DFT results

Task: estimate the DFT-r2SCAN result for K$_{3}$DyOs$_{2}$O$_{9}$ (potassium dysprosium osmium oxide) in P$\bar{3}$m1.
Answer: energy above the ground-state hull 0.0 meV/atom, electronic DOS g(E$_{F}$) 0.27 per eV per atom, band-structure Sommerfeld coefficient γ$_{band}$ 9.4 mJ/(mol K²), density 6.82 g/cm^3, net magnetic moment excluding 4f moments 0.00 μB per formula unit and formation energy with SOC -1.918 eV per atom

Task: estimate the DFT-r2SCAN result for intermetallic Y$_{4}$CoGa$_{12}$ in Im$\bar{3}$m.
Answer: energy above the ground-state hull 29 meV/atom, atomization energy per atom 3.82 eV per atom, electronic DOS g(E$_{F}$) 0.27 per eV per atom, band-structure Sommerfeld coefficient γ$_{band}$ 10.7 mJ/(mol K²) and density 6.73 g/cm^3

Q: What does DFT-r2SCAN give for intermetallic TaCo$_{3}$Ga$_{2}$ in P$\bar{3}$m1?
A: The energy above the ground-state hull is 34 meV/atom, the atomization energy per atom is 4.91 eV per atom, the electronic DOS g(E$_{F}$) is 0.22 per eV per atom, the band-structure Sommerfeld coefficient γ$_{band}$ is 3.06 mJ/(mol K²), the density is 11 g/cm^3 and the formation energy with SOC is -0.277 eV per atom.

Q: What does r2SCAN+rVV10 give for Pu$_{2}$Br$_{4}$Cl in R$\bar{3}$m?
A: The energy above the ground-state hull is 67 meV/atom, the atomization energy per atom is 4.07 eV per atom, the electronic DOS g(E$_{F}$) is 1.23 per eV per atom, the band-structure Sommerfeld coefficient γ$_{band}$ is 20.37 mJ/(mol K²), the density is 6.34 g/cm^3 and the formation energy with SOC is -1.910 eV per atom.

Q: What does DFT-r2SCAN give for intermetallic Y$_{2}$Pt$_{4}$AgAl$_{3}$ in P$\bar{4}$m2?
A: The energy above the ground-state hull is 93 meV/atom, the atomization energy per atom is 5.50 eV per atom, the electronic DOS g(E$_{F}$) is 0.45 per eV per atom, the band-structure Sommerfeld coefficient γ$_{band}$ is 10.7 mJ/(mol K²), the density is 10.27 g/cm^3 and the formation energy with SOC is -1.019 eV per atom.

Q: What does r2SCAN+rVV10 give for BaAgSn$_{2}$S$_{6}$ (barium silver tin sulfide) in C2/c?
A: The energy above the ground-state hull is 105 meV/atom, the atomization energy per atom is 3.85 eV per atom, the electronic DOS g(E$_{F}$) is 0.32 per eV per atom, the band-structure Sommerfeld coefficient γ$_{band}$ is 7.5 mJ/(mol K²), the density is 4.34 g/cm^3 and the formation energy with SOC is -0.765 eV per atom.

Task: estimate the r2SCAN+rVV10 result for SrLa$_{2}$Te$_{3}$ (strontium lanthanum telluride) in P$\bar{3}$m1.
Answer: energy above the ground-state hull 15 meV/atom, atomization energy per atom 4.88 eV per atom, electronic DOS g(E$_{F}$) 0.44 per eV per atom, band-structure Sommerfeld coefficient γ$_{band}$ 6.24 mJ/(mol K²), density 5.96 g/cm^3 and formation energy with SOC -1.886 eV per atom

Task: estimate the DFT-r2SCAN result for intermetallic La$_{4}$NiSn$_{2}$ in P2$_{1}$/m.
Answer: energy above the ground-state hull 71 meV/atom, atomization energy per atom 4.48 eV per atom, electronic DOS g(E$_{F}$) 0.60 per eV per atom, band-structure Sommerfeld coefficient γ$_{band}$ 9.94 mJ/(mol K²), density 6.44 g/cm^3 and formation energy with SOC -0.642 eV per atom

Task: estimate the DFT-r2SCAN result for Ca2RhPd in P4/mmm.
Answer: energy above the ground-state hull 77 meV/atom, atomization energy per atom 3.91 eV per atom, electronic DOS g(E$_{F}$) 0.36 per eV per atom, band-structure Sommerfeld coefficient γ$_{band}$ 3.40 mJ/(mol K²) and density 5.89 g/cm^3

Q: What does DFT-r2SCAN give for KCd$_{2}$F$_{6}$ (potassium cadmium fluoride) in P$\bar{3}$1m?
A: The energy above the ground-state hull is 93 meV/atom, the atomization energy per atom is 3.17 eV per atom, the electronic DOS g(E$_{F}$) is 0.53 per eV per atom, the band-structure Sommerfeld coefficient γ$_{band}$ is 11.25 mJ/(mol K²) and the density is 3.90 g/cm^3.

Task: estimate the r2SCAN+rVV10 result for CaYbAsBr in R3m.
Answer: energy above the ground-state hull 29 meV/atom, atomization energy per atom 4.02 eV per atom, electronic DOS g(E$_{F}$) 0.37 per eV per atom, band-structure Sommerfeld coefficient γ$_{band}$ 3.52 mJ/(mol K²), density 5.70 g/cm^3 and formation energy with SOC -1.750 eV per atom

Q: What does DFT-r2SCAN give for Zr$_{3}$Ni$_{2}$Si$_{3}$ (zirconium nickel silicide) in Cmcm?
A: The energy above the ground-state hull is 0.0 meV/atom, the atomization energy per atom is 6.00 eV per atom, the electronic DOS g(E$_{F}$) is 0.43 per eV per atom, the band-structure Sommerfeld coefficient γ$_{band}$ is 8.16 mJ/(mol K²) and the density is 6.34 g/cm^3.